monoclinic B4C (010)/cubic ScPtSb (110) heterointerface by r2SCAN+rVV10 with HSE06 band edges -> valence offset (film less substrate) -1.65 eV, conduction offset (film less substrate) 1.35 eV
Aurivillius-phase W2Bi2O9 (space group #60), at T = 300 K by r²SCAN -> lattice thermal conductivity (a) 1.2 W/(m K), lattice thermal conductivity (b) 2.1 W/(m K), lattice thermal conductivity (c) 2.7 W/(m K)
film of enargite Cu3AsS4 (110) on orthorhombic SiSe2 (100) by r2SCAN+rVV10 -> work of separation 0.32 J/m², shortest distance across 2.57 Å, interface dipole 0.41 eV
Y4Sb3S (space group Cmmm) by r2SCAN+rVV10 -> elastic constant (C11) 129 GPa, elastic constant (C12) 20.3 GPa, elastic constant (C13) 63.5 GPa, elastic constant (C22) 172 GPa, elastic constant (C23) 22.7 GPa, elastic constant (C33) 126 GPa
tetragonal intermetallic MgAg2Bi (space group #123) by r²SCAN -> theoretical band gap with spin-orbit coupling 0.00 eV
orthorhombic barium gallium antimonide (Ba11GaSb9) (space group #45), 121Sb Mössbauer parameters by r2SCAN+rVV10 -> mean isomer shift against InSb 0.68 mm/s
orthorhombic intermetallic Y3Zn3Sn2 (space group #63) by r²SCAN -> states at the Fermi level per eV per atom of its element (Y 4d) 0.84, states at the Fermi level per eV per atom of its element (Zn 3d) 0.011, states at the Fermi level per eV per atom of its element (Sn 5s) 0.011, states at the Fermi level per eV per atom of its element (Sn 5p) 0.15
YReB4 (space group Pbam) by r²SCAN -> shear modulus 204 GPa, Young's modulus 475 GPa, Poisson ratio 0.17, density 8.51 g/cm³, hydrostatic bulk modulus 238 GPa, universal anisotropy index 0.02
trigonal scandium indium molybdenum oxide (ScInMo2O8) (space group #164) by r2SCAN+U -> mean Bader basin volume (Sc) 8.4 Å³, mean Bader basin volume (In) 26.9 Å³, mean Bader basin volume (Mo) 11.3 Å³, mean Bader basin volume (O) 18.3 Å³
monoclinic La3ONS2 (space group #12), O monovacancy by r2SCAN with HSE06 band edges (remark: further charges may be stable) -> transition level above valence band (+2/+1) 2.01 eV, transition level below conduction band (+2/+1) 0.92 eV
Cs2InCrF6 (space group Fm-3m) by r2SCAN+U -> energy above hull 25 meV/atom, density 4.79 g/cm³
orthorhombic intermetallic ScZrAl2 (space group #65) by r²SCAN -> reflectance (450 nm) 47 %, reflectance (550 nm) 51 %, reflectance (633 nm) 54 %, reflectance (650 nm) 54 %
intermetallic Ta2AuAl, (110) slab, ~8 Å thick by HSE -> density of states within about 0.2 eV of the Fermi level 0.484 states/eV per atom
Mg2Si (space group Fm-3m) by DFT-LDA -> lowest optical phonon at the zone centre (negative if imaginary) 263.2 cm⁻¹
ScSi on BeTe(001) by r²SCAN -> interface energy 0.25 J/m²
monoclinic TiSrBaSeS3 (space group #4) by MACE-MPA-0 (machine-learned potential) -> shear modulus (Hill average) 13.29 GPa, Young's modulus (Hill average) 34.59 GPa, highest zone-centre vibration of the computed cell 448.3 cm⁻¹, Poisson's ratio (Hill average) 0.302, longitudinal speed of sound in a polycrystal 3.584 km/s, transverse speed of sound in a polycrystal 1.910 km/s